[r²SCAN+U and HSE06] langasite Ba3Fe3NbSi2O14: 11 component of the elastic stiffness tensor in Voigt notation = 129 GPa, 12 component of the elastic stiffness tensor in Voigt notation = 62.5 GPa, 13 component of the elastic stiffness tensor in Voigt notation = 71.2 GPa, 33 component of the elastic stiffness tensor in Voigt notation = 162 GPa, 44 component of the elastic stiffness tensor in Voigt notation = 48.9 GPa, 14 component of the elastic stiffness tensor in Voigt notation = 7.2 GPa
[r²SCAN+U] NbVO4 [Cmm2]: 11 component of the elastic stiffness tensor in Voigt notation = 475 GPa, 12 component of the elastic stiffness tensor in Voigt notation = 54.8 GPa, 13 component of the elastic stiffness tensor in Voigt notation = 209 GPa, 22 component of the elastic stiffness tensor in Voigt notation = 312 GPa, 23 component of the elastic stiffness tensor in Voigt notation = 115 GPa, 33 component of the elastic stiffness tensor in Voigt notation = 337 GPa
[r²SCAN] Ca3YMg4 [P4/mmm]: 11 component of the elastic stiffness tensor in Voigt notation = 41.5 GPa, 12 component of the elastic stiffness tensor in Voigt notation = 25.0 GPa, 13 component of the elastic stiffness tensor in Voigt notation = 24.6 GPa, 33 component of the elastic stiffness tensor in Voigt notation = 39.8 GPa, 44 component of the elastic stiffness tensor in Voigt notation = 31.1 GPa, 66 component of the elastic stiffness tensor in Voigt notation = 33.4 GPa
[r²SCAN] Pd3Bi4 [C2/m]: 44 component of the elastic stiffness tensor in Voigt notation = 31.4 GPa, 55 component of the elastic stiffness tensor in Voigt notation = 16.5 GPa, 66 component of the elastic stiffness tensor in Voigt notation = 23.6 GPa, 15 component of the elastic stiffness tensor in Voigt notation = -5.3 GPa, 25 component of the elastic stiffness tensor in Voigt notation = -3.8 GPa, 35 component of the elastic stiffness tensor in Voigt notation = 4.7 GPa